{"compound": "Hg2ReO5", "space_group": "P-1", "method": "r2SCAN+rVV10", "me* at 19° from the ab-plane normal [m_e]": 0.29, "effective mass mn* for electrons 17° away from [1−11] [m_e]": 0.70, "effective mass mn* for electrons 8° away from [110] [m_e]": 1.1}
{"compound": "Cl6 Cs1 Mn1 Y1", "space_group": "P312", "method": "DFT-HSE06", "magnetization M [μB per atom]": 0.6}
{"compound": "K1 Na2 O9 P3", "space_group": "P-1", "method": "DFT-r2SCAN", "effective mass mn* for electrons 17° away from [110] [m_e]": 0.57, "me* perpendicular to that axis [m_e]": 0.51}
{"compound": "Au1 Cu2 Pd6", "space_group": "Fmmm", "method": "DFT-r2SCAN", "perceptual lightness L*": 85, "CIELAB red-green coordinate a*": 0.00, "color parameter b*": 6, "CIE 1976 a,b chroma": 6}